First-principles data

Q: What does vdW-DF-cx give for TiSiO$_{4}$ (titanium orthosilicate) in Pmma?
A: The unit-cell volume is 249.2 Å³ and the number of formula units Z is 2.

Q: What does mBEEF give for Rb$_{2}$K$_{2}$SeS in Pmn2$_{1}$?
A: The unit-cell volume (12 atoms) is 422.0 Å³.

Task: estimate the r²SCAN result for Mn4Rh6CuAuIn4 in P21.
Answer: unit-cell volume (32 atoms) 497.6 Å³ and volume per atom 15.55 Å³

Task: estimate the GGA-PBE result for antiperovskite Ti$_{3}$AlN.
Answer: unit-cell volume (5 atoms) 70.33 Å³ and volume per atom 14.07 Å³

Task: estimate the r²SCAN+U+rVV10 result for CsTlMn$_{2}$Br$_{6}$ in C2/c.
Answer: unit-cell volume 1408 Å³ and number of atoms in the cell 40

Q: What does mBEEF give for La$_{2}$RhSe in P4/mmm?
A: The unit-cell volume (4 atoms) is 108.6 Å³.

Q: What does GGA-PBE give for YAg$_{3}$Si$_{2}$ in P6/mmm?
A: The unit-cell volume is 114.1 Å³ and the number of atoms in the cell is 6.

Task: estimate the GGA-PBEsol result for HgTe in F-43m.
Answer: unit-cell volume 276.0 Å³ and number of atoms in the cell 8

Task: estimate the HSE result for RuPt$_{5}$ in C2/m.
Answer: unit-cell volume 177.6 Å³ and number of formula units Z 2

Q: What does GGA-PBEsol give for Cu$_{2}$STe in P3m1?
A: The unit-cell volume is 160.8 Å³ and the number of formula units Z is 2.

Q: What does r²SCAN+rVV10 give for CaAuBi in P63/mmc?
A: The unit-cell volume is 160.3 Å³, the number of atoms in the cell is 6 and the volume per atom is 26.72 Å³.

Q: What does GGA-PBEsol give for TaVIn in Imma?
A: The unit-cell volume is 203.9 Å³ and the number of formula units Z is 4.

Task: estimate the PET-MAD-S 1.6+D3(BJ) (machine-learned potential) result for Tl$_{4}$Ga$_{4}$SSe$_{7}$ in Pm.
Answer: unit-cell volume 432.4 Å³, number of formula units Z 1 and volume per atom 27.03 Å³

Task: estimate the PET-MAD-S 1.6 (machine-learned potential) result for BaSi$_{6}$N$_{8}$ in Imm2.
Answer: unit-cell volume (Z = 2) 359.1 Å³

Task: estimate the HISS result for Pd2Bi in Cmc21.
Answer: unit-cell volume (24 atoms) 447.1 Å³

Task: estimate the LDA result for LuWF6 in Fm-3m.
Answer: unit-cell volume (32 atoms) 559.5 Å³